Simulation summary

At the r2SCAN level, the neutral F vacancy (V_F) in monoclinic Y(SeO₃)F (P2₁/m) (fluorine-rich environment) shows a formation energy before relaxation of 6.84 eV and a change in net magnetic moment of 1 μB.
At the r²SCAN+U level, tetragonal DyCrO₄ (I4₁22) shows a phonon cutoff frequency of 945 cm⁻¹, an average phonon frequency of 372 cm⁻¹, a TD derived from the average phonon frequency of 714 K, a largest frequency gap in the phonon band structure of 263 cm⁻¹, a phonon zero-point energy EZP of 69.3 meV/atom and a heat capacity per unit mass at constant volume and 298 K of 0.404 J/(g K).
At the r2SCAN level, trigonal MnFe (P-3m1) shows a main component Vzz of the EFG tensor at Mn of 0.73 ×10²¹ V/m², a Mn quadrupolar asymmetry parameter ηQ of 0.00, a magnitude of the Mn quadrupole coupling constant of 5.83 MHz, a position of the highest-frequency peak in the manganese NQR spectrum of 1.75 MHz, a main component Vzz of the EFG tensor at Fe of -0.91 ×10²¹ V/m² and a Fe quadrupolar asymmetry parameter ηQ of 0.00.
According to r2SCAN, La2Ni2Rh (Immm) has a Fermi-level density of states of 0.85 per eV per atom.